First-principles data

Formula & Space group & Case & Functional & Remark & Result & lab value \\
\hline
ZrTaMn2Ir2Al2 & P-4m2 & - & r2SCAN & - & energy above hull 85 meV/atom; cohesive energy 5.81 eV/atom; states at Fermi level 0.55 per eV per atom; unenhanced Sommerfeld coefficient 10.32 mJ/(mol K²); density 11.01 g/cm³; formation energy with spin-orbit coupling -0.616 eV/atom & - \\
tetragonal Cu3 Pt1 & I4/mmm, No. 139 & - & r2SCAN & - & lowest optical phonon at the zone centre (negative if imaginary) 92.77 cm⁻¹; mean linear thermal expansion coefficient at 300 K 12.21 10⁻⁶/K; mean Grüneisen parameter at 300 K 2.195; heat capacity at constant pressure at 300 K 97.80 J/(mol K); entropy at 298.15 K 137.12 J/(mol K) & - \\
tetragonal La2 Ni3 Sb4 Zn1 & P-4m2, No. 115 & - & PBEsol+DMFT & - & electronic heat capacity coefficient γ 10.43 mJ/(mol K²) & - \\
CsCl-type ScIr & - & - & PET-OMAD-S (machine-learned potential) & - & mean linear thermal expansion coefficient at 300 K 8.563 10⁻⁶/K; mean Grüneisen parameter at 300 K 1.775; heat capacity at constant pressure at 300 K 47.10 J/(mol K); entropy at 298.15 K 63.58 J/(mol K) & - \\
cubic Ga12 Ti1 & Im-3, No. 204 & - & PBEsol+DMFT & - & electronic heat capacity coefficient γ 16.90 mJ/(mol K²) & - \\
orthorhombic Al1 Mn4 Ti4 & Pmma, No. 51 & double counting: fixed, bands: pbesol, kelvin: 600 & PBEsol+DMFT at 600 K with a fixed double counting & - & magnetic ions' share of the states at the poorer edge of the gap by DMFT, taken as 0 if there is no gap or a wide band sets it 0.00 %; electronic heat capacity coefficient by DMFT 73.8 mJ/(mol K²) & - \\
orthorhombic Ge1 O5 Y2 & Pnma, No. 62 & - & r2SCAN & - & isochoric heat capacity (50 K) 17.6 J/(mol K); isochoric heat capacity (100 K) 58.4 J/(mol K); isochoric heat capacity (200 K) 120.8 J/(mol K); isochoric heat capacity (298 K) 152.0 J/(mol K); isochoric heat capacity (600 K) 184.8 J/(mol K); isochoric heat capacity (1000 K) 193.6 J/(mol K) & - \\
monoclinic La3 P2 Pt4 & C2/m, No. 12 & - & r2SCAN & - & energy above hull 8 meV/atom; cohesive energy 6.00 eV/atom; states at Fermi level 0.36 per eV per atom; unenhanced Sommerfeld coefficient 7.56 mJ/(mol K²); density 10.67 g/cm³; formation energy with spin-orbit coupling -1.391 eV/atom & - \\
MoV2 & Fd-3m & - & PBEsol & - & lowest optical phonon at the zone centre (negative if imaginary) 183.8 cm⁻¹; mean linear thermal expansion coefficient at 300 K 5.617 10⁻⁶/K; mean Grüneisen parameter at 300 K 1.401; heat capacity at constant pressure at 300 K 70.02 J/(mol K); entropy at 298.15 K 82.65 J/(mol K) & - \\
tetragonal Bi1 Sn2 Sr1 & P4/mmm, No. 123 & - & r²SCAN+rVV10 & - & energy above hull 78 meV/atom; cohesive energy 3.29 eV/atom; states at Fermi level 0.63 per eV per atom; unenhanced Sommerfeld coefficient 5.96 mJ/(mol K²); density 7.55 g/cm³; formation energy with spin-orbit coupling -0.440 eV/atom & - \\
monoclinic Ni7 Sb3 & C2/m, No. 12 & - & r2SCAN & - & energy above hull 120 meV/atom; cohesive energy 4.05 eV/atom; states at Fermi level 0.64 per eV per atom; unenhanced Sommerfeld coefficient 15.0 mJ/(mol K²); density 9.61 g/cm³; formation energy with spin-orbit coupling -0.029 eV/atom & - \\
La2ScAlO6 & P21/c & - & r2SCAN & - & isochoric heat capacity (50 K) 29 J/(mol K); isochoric heat capacity (100 K) 78 J/(mol K); isochoric heat capacity (200 K) 155 J/(mol K); isochoric heat capacity (298 K) 194 J/(mol K); isochoric heat capacity (600 K) 233 J/(mol K); isochoric heat capacity (1000 K) 243 J/(mol K) & - \\
orthorhombic Ga1 V1 & Cmmm, No. 65 & - & PBEsol+DMFT & - & electronic heat capacity coefficient γ 4.698 mJ/(mol K²) & - \\
ZrTaS4 & Pmc21 & - & r²SCAN+rVV10, harmonic & - & ratio of the lowest phonon gap's upper edge to its lower (1 if there is no gap) by r2SCAN 1.1; zero-point energy by r2SCAN 41.8 meV per atom; vibrational entropy at 298 K by r2SCAN 168.0 J/(mol K) & - \\
tetragonal Al1 B2 Rh2 & I4/mmm, No. 139 & - & PBEsol+DMFT & - & electronic heat capacity coefficient γ 4.945 mJ/(mol K²) & - \\
CaAl2S4 & Cccm & - & r2SCAN & - & isochoric heat capacity (50 K) 31.5 J/(mol K); isochoric heat capacity (100 K) 78.4 J/(mol K); isochoric heat capacity (200 K) 129.5 J/(mol K); isochoric heat capacity (298 K) 150.5 J/(mol K); isochoric heat capacity (600 K) 168.0 J/(mol K); isochoric heat capacity (1000 K) 172.2 J/(mol K) & - \\
Ba8PdGa2 & C2/m & - & r²SCAN+rVV10 & - & energy above hull 38 meV/atom; cohesive energy 2.84 eV/atom; states at Fermi level 0.63 per eV per atom; unenhanced Sommerfeld coefficient 16.3 mJ/(mol K²); density 4.17 g/cm³ & - \\
tetragonal Ga2 Nb2 Y1 & I4/mmm, No. 139 & - & r2SCAN & - & energy above hull 85 meV/atom; cohesive energy 4.98 eV/atom; states at Fermi level 1.02 per eV per atom; unenhanced Sommerfeld coefficient 12.10 mJ/(mol K²); density 7.01 g/cm³ & - \\
CoNiGe & P-62m & (10-10) surface, 11.4 Å film & PBEsol+DMFT & - & electronic heat capacity coefficient γ 24.969 mJ/(mol K²) & - \\
tetragonal Hf1 Mn3 Pt12 & P4/mmm, No. 123 & - & r2SCAN & - & energy above hull 4 meV/atom; cohesive energy 5.94 eV/atom; states at Fermi level 0.69 per eV per atom; unenhanced Sommerfeld coefficient 25.9 mJ/(mol K²); density 18.27 g/cm³; formation energy with spin-orbit coupling -0.652 eV/atom & - \\
TaC & P63/mmc & - & r²SCAN, harmonic & - & ratio of the lowest phonon gap's upper edge to its lower by r2SCAN (1 if there is no gap) 2.51; zero-point energy by r2SCAN 72.3 meV per atom; vibrational entropy at 298 K by r2SCAN 40.2 J/(mol K) & TaC (Fm-3m): standard entropy = 42.37 J/(mol K) (298 K) \\
orthorhombic Ir1 Ni5 Pt6 & Immm, No. 71 & - & r2SCAN & - & energy above hull 35 meV/atom; cohesive energy 5.46 eV/atom; states at Fermi level 0.94 per eV per atom; unenhanced Sommerfeld coefficient 26.5 mJ/(mol K²); density 17.08 g/cm³; formation energy with spin-orbit coupling -0.079 eV/atom & - \\
orthorhombic Ca7 Ir1 N6 & Ibam, No. 72 & - & r2SCAN & - & isochoric heat capacity (50 K) 42 J/(mol K); isochoric heat capacity (100 K) 132 J/(mol K); isochoric heat capacity (200 K) 245 J/(mol K); isochoric heat capacity (298 K) 293 J/(mol K); isochoric heat capacity (600 K) 333 J/(mol K); isochoric heat capacity (1000 K) 343 J/(mol K) & - \\
cubic Ga1 Pd1 Ta6 & Pm-3, No. 200 & - & PBEsol+DMFT & - & electronic heat capacity coefficient γ 34.096 mJ/(mol K²) & - \\
orthorhombic F1 O3 V2 & Imma, No. 74 & - & r²SCAN+U & - & isochoric heat capacity (50 K) 7.8 J/(mol K); isochoric heat capacity (100 K) 35.4 J/(mol K); isochoric heat capacity (200 K) 85.2 J/(mol K); isochoric heat capacity (298 K) 112.2 J/(mol K); isochoric heat capacity (600 K) 138.6 J/(mol K); isochoric heat capacity (1000 K) 145.2 J/(mol K) & - \\
a-Si11C89 (at.%, 3.115 g/cc) & - & - & r²SCAN+rVV10 & a learned potential made the glass & vibrational entropy at 300 K 0.628 k_B per atom; zero-point energy 154 meV/atom & - \\
orthorhombic Ag1 Al2 La6 & Immm, No. 71 & - & r2SCAN & - & energy above hull 79 meV/atom; cohesive energy 3.94 eV/atom; states at Fermi level 1.05 per eV per atom; unenhanced Sommerfeld coefficient 22.32 mJ/(mol K²); density 5.71 g/cm³ & - \\
tetragonal Ga2 Li4 Pd1 Ru1 & P-4m2, No. 115 & - & r2SCAN & - & energy above hull 6 meV/atom; cohesive energy 3.18 eV/atom; states at Fermi level 0.30 per eV per atom; unenhanced Sommerfeld coefficient 5.76 mJ/(mol K²); density 5.77 g/cm³ & - \\
tetragonal Ir4 Mo5 Rh1(110) slab & P4/mmm, No. 123 & 3.9 Å thick film & PBEsol+DMFT & - & electronic heat capacity coefficient γ 24.40 mJ/(mol K²) & - \\
tetragonal Hf1 N1 V2 & P4/nmm, No. 129 & - & PBEsol+DMFT & - & electronic heat capacity coefficient γ 10.572 mJ/(mol K²) & - \\
Ni3Ag2Cu2 & I4mm & - & PBEsol+DMFT & - & electronic heat capacity coefficient γ 33.726 mJ/(mol K²) & - \\
tetragonal Si1 Ti2 & I4/mcm, No. 140 & - & r2SCAN & - & isochoric heat capacity (50 K) 5.4 J/(mol K); isochoric heat capacity (100 K) 27.3 J/(mol K); isochoric heat capacity (200 K) 54.9 J/(mol K); isochoric heat capacity (298 K) 64.5 J/(mol K); isochoric heat capacity (600 K) 72.0 J/(mol K); isochoric heat capacity (1000 K) 73.8 J/(mol K) & - \\